Computed values

r²SCAN gives monoclinic LuScCr4Si4 (P21/m, #11) a volume of the conventional unit cell (Z = 2) of 305.0 Å³. HSE06 gives low-temperature argyrodite Ag8SnSe6 (remark: it relaxed far from the starting structure) a volume of the conventional unit cell of 708.3 Å³ and a number of formula units Z of 2. HSE06 predicts that HgCdS2 (P3m1) has a volume of the conventional unit cell (4 atoms) of 103.0 Å³. SCAN+rVV10 gives CaAl2SiGeO8 (P3) a volume of the conventional unit cell (13 atoms) of 170.7 Å³. HSE06 gives cubic BaMgLaTaO6 (F-43m, #216) a volume of the conventional unit cell (Z = 4) of 518.6 Å³. PBE gives monoclinic Rb2LaUSe4 (P2/m, #10) a volume of the conventional unit cell of 267.7 Å³ and a number of atoms in the cell of 8. r²SCAN gives LaMg2Cu2 (I4/mmm) a volume of the conventional unit cell (Z = 2) of 210.6 Å³. r²SCAN predicts that rhombohedral MgZr(SO4)3 (R3c, #161) has a volume of the conventional unit cell (hexagonal axes, Z = 6) of 1490 Å³. PBE gives cubic ordered Ba0.75Sr0.25O (Pm-3m, #221) a volume of the conventional unit cell (8 atoms) of 165.7 Å³ and a volume per atom of 20.71 Å³. HSEsol predicts that tetragonal BaMg8Cd23Se32 (P-42m, #111) has a volume of the conventional unit cell of 1785 Å³ and a number of atoms in the cell of 64. r²SCAN gives orthorhombic SiS2 (Pna21, #33) a volume of the conventional unit cell of 265.9 Å³ and a number of atoms in the cell of 12. SevenNet-l3i5 (machine-learned potential) predicts that trigonal PdCu2 (P-3m1, #164) has a volume of the conventional unit cell (3 atoms) of 39.86 Å³ and a volume per atom of 13.29 Å³.